{"formula": "Mg₅ZnS₂Se₂Te₂", "sg": "P1, #1", "xc": "PBEsol", "hole mass (harmonic mean over directions) [m_e]": 0.666, "shear modulus (Hill average) [GPa]": 16.13, "Young's modulus (Hill average) [GPa]": 43.52, "highest zone-centre vibration of the computed cell [cm⁻¹]": 335.0, "energy of mixing from Zn3SSeTe and Mg3SSeTe in the Cm structure [meV/atom]": 15.29, "Poisson's ratio (Hill average)": 0.349}